Computed values

We ran r2SCAN+U on murdochite-type Ni6MnO8 and found that its electron effective mass is 1.20 m0.
We ran TASK on CdNS3 (space group R-3, No. 148) and found that its density of states N(E) averaged over approximately E_F ± 0.4 eV is 0.156 states/eV per atom.
When n-type conduction in SnSi2O6 (space group C2/c, No. 15) is calculated with HSE06 + SOC, the highest power factor normalised by the relaxation time at 300 K is 2.9 ×10¹⁰ W/(m K² s), the highest power factor normalised by the relaxation time at 600 K is 7.9 ×10¹⁰ W/(m K² s) and the highest power factor normalised by the relaxation time at 900 K is 14 ×10¹⁰ W/(m K² s).
When the (001) facet of Ca2CdAs2 (space group Cmc2_1, No. 36) is calculated with r2SCAN+rVV10 (remark: may be polar), the E_surf is 0.89 J m-2.
We ran r²SCAN on PdCu5Au4 (space group P4/mmm, No. 123) and found that its density of states at the Fermi energy is 0.27 per eV per atom.
When CoCrI6 (space group C2/c) is calculated with r2SCAN+U+rVV10, the nearest-neighbour Cr–I distance is 2.73 Å and the nearest-neighbour Co–I distance is 2.76 Å.
When Au8In3Ga2 (space group C2/m, No. 12) is calculated with r²SCAN, the avg. Bader vol. (Au) is 22.1 Å^3, the avg. Bader vol. (In) is 18.9 Å^3 and the avg. Bader vol. (Ga) is 13.2 Å^3.
When Ti11Ni4 (space group P4_2/mnm, No. 136) is calculated with r²SCAN, the maximum integrated spin magnetization within an atomic sphere is 0.33 μB, the average spin splitting in the highest 1 eV of occupied states is 0.017 eV, the mean spin splitting ⟨ΔE_s⟩ of the empty bands (lowest 1 eV) is 0.020 eV, the maximal spin polarization P of the charge current is 23 % and the energy of the lowest competing magnetic order relative to the lowest altermagnetic order is 0.7 meV per magnetic atom.